Computed values

BaTi<sub>2</sub>O<sub>5</sub> [Pnma], substitutional La on the Ba site
functional: r²SCAN with HSE06 band edges
remark: further charges may be stable
number of unpaired electrons in the +1 charge state: 0.00
number of unpaired electrons in the 0 charge state: 1

Ba<sub>2</sub>MgB<sub>2</sub>S<sub>6</sub> [R-3m]
functional: r²SCAN
n(Ba 5p) per atom summed over filled states: 6.0
mean energy of the filled barium 5p states measured from the valence band edge: -12.74 eV
n(B 2p) per atom summed over filled states: 2.3
n(S 3p) per atom summed over filled states: 4.9
mean energy of the filled sulfur 3p states measured from the valence band edge: -2.64 eV

Ba5OSe4 [I4]
functional: r²SCAN+rVV10
rms displacement of Ba along c at 298 K: 0.111 Å
√⟨u_⊥c²⟩ of Ba at 298 K: 0.129 Å
rms displacement of O along c at 298 K: 0.129 Å
√⟨u_⊥c²⟩ of O at 298 K: 0.218 Å
rms displacement of Se along c at 298 K: 0.113 Å
√⟨u_⊥c²⟩ of Se at 298 K: 0.109 Å

BaAg<sub>2</sub>OsBr<sub>8</sub> [P-1]
functional: HSE
calculated energy band gap: 1.33 eV